[r2SCAN] MgCuIn (space group Pnma): resistivity times mean free path along worst axis = 17.3 ×10⁻¹⁶ Ω m²
[r2SCAN+rVV10] NH4Te2·NH3 (space group P1): resistivity times mean free path along worst axis = 487 ×10⁻¹⁶ Ω m²
[r2SCAN] rhombohedral Th2Fe7 (space group R-3m): resistivity times mean free path along worst axis = 25.7 ×10⁻¹⁶ Ω m², spin polarisation of current = 6 %
[r2SCAN] NbFe2Pd6 (space group C2/m): resistivity times mean free path along worst axis = 18.2 ×10⁻¹⁶ Ω m², spin polarisation of current = -2 %
[r2SCAN] Cu9Ag (space group Cmmm): resistivity times mean free path along worst axis = 7.81 ×10⁻¹⁶ Ω m²
[r2SCAN] ScCr2B2 (space group I4/mmm): resistivity times mean free path along worst axis = 24.8 ×10⁻¹⁶ Ω m²
[r2SCAN] MgIr4Zn8 (space group I4/mmm): resistivity times mean free path along worst axis = 16.4 ×10⁻¹⁶ Ω m²
[r2SCAN] Y2Pt4Zn3Al (space group P-4m2): resistivity times mean free path along worst axis = 18.2 ×10⁻¹⁶ Ω m²
[r2SCAN] ScGa2 (space group Imma): resistivity times mean free path along worst axis = 16.2 ×10⁻¹⁶ Ω m²
[r2SCAN] NiCu6 (space group R-3m): resistivity times mean free path along worst axis = 9.10 ×10⁻¹⁶ Ω m²
[r2SCAN+rVV10] Sr6PtN (space group C2/m): resistivity times mean free path along worst axis = 53.5 ×10⁻¹⁶ Ω m², spin polarisation of current = 12 %
[r2SCAN] BaPd2Ge2 (space group I4/mmm): resistivity times mean free path along worst axis = 26.0 ×10⁻¹⁶ Ω m²
[r2SCAN] Rh2TaGa (space group I4/mmm): resistivity times mean free path along worst axis = 51.3 ×10⁻¹⁶ Ω m²
[r2SCAN] Hf4Ni2SbAs (space group Pm): resistivity times mean free path along worst axis = 46.8 ×10⁻¹⁶ Ω m²
[r2SCAN] Sc2W3Ge4 (space group P2_1/c): resistivity times mean free path along worst axis = 49.5 ×10⁻¹⁶ Ω m²
[r2SCAN] CoIr2 (space group P-3m1): resistivity times mean free path along worst axis = 11.1 ×10⁻¹⁶ Ω m²
[r2SCAN] La2Co (space group C2/m): resistivity times mean free path along worst axis = 50.7 ×10⁻¹⁶ Ω m²
[r2SCAN] LaAg3Al2 (space group Cmcm): resistivity times mean free path along worst axis = 24.4 ×10⁻¹⁶ Ω m²
[r2SCAN] Fe2Ni2Ir (space group C2/m): resistivity times mean free path along worst axis = 14.9 ×10⁻¹⁶ Ω m², spin polarisation of current = 54 %
[r2SCAN] Pd3Pt2 (space group I4/mmm): resistivity times mean free path along worst axis = 6.66 ×10⁻¹⁶ Ω m², spin polarisation of current = -5 %
[r2SCAN] Hf2Co2Al (space group Cmmm): resistivity times mean free path along worst axis = 49.9 ×10⁻¹⁶ Ω m²
[r2SCAN] Mg5Pd2Zn5 (space group Immm): resistivity times mean free path along worst axis = 16.4 ×10⁻¹⁶ Ω m²
[r2SCAN] HfVN (space group P4/nmm): resistivity times mean free path along worst axis = 13.9 ×10⁻¹⁶ Ω m²
[r2SCAN] LaZr5 (space group P-6m2): resistivity times mean free path along worst axis = 27.2 ×10⁻¹⁶ Ω m²